| Formula | Space group | Theory | Result |
|---|---|---|---|
| CsHf3B9 (cesium hafnium boride) | P6/mmm, #191 | r²SCAN | volume of the unit cell 324.5 Å³; number of formula units Z 2; volume per atom 12.48 Å³ |
| Zr32WAl15C16 (zirconium tungsten aluminum carbide) | P63/mmc, #194 | r²SCAN | unit cell volume 2212 Å³; number of formula units Z 2 |
| TaRuSi | Pnma | PET-OMat-S (machine-learned potential) | cell volume 178.5 Å³; number of formula units Z 4 |
| LiLuO2 | I41/amd | rev-vdW-DF2 | volume of the unit cell (Z = 4) 190.2 Å³; volume per atom 11.89 Å³ |
| SrPtO3 (strontium platinum oxide) | Cmcm, #63 | GGA-PBEsol | volume of the unit cell 245.3 Å³; number of formula units Z 4 |
| Na2TlPO4 | I-42m, #121 | HSE | cell volume 236.1 Å³; number of atoms in the cell 16 |
| La-Ir-Sn compound LaIr6Sn4 | P-6m2, #187 | r²SCAN | cell volume V (Z = 1) 205.3 Å³; volume per atom 18.66 Å³ |
| K2SnSe3 (potassium tin selenide) | Cmce, #64 | r²SCAN+rVV10 | conventional cell volume (Z = 8) 1408 Å³ |
| TaVS5 (tantalum vanadium sulfide) | I4mm, #107 | GGA-PBEsol | unit-cell volume 432.9 Å³; number of formula units Z 2 |
| TiGe2O6 | C2 | WC | conventional cell volume (18 atoms) 260.5 Å³ |
| CsC6O3NH4 | P21/c, #14 | r²SCAN | unit cell volume 770.4 Å³; number of formula units Z 4 |
| MgCr2As2 (magnesium chromium arsenide) | P42/nmc, #137 | r²SCAN+rVV10 | volume of the conventional unit cell (Z = 2) 205.4 Å³ |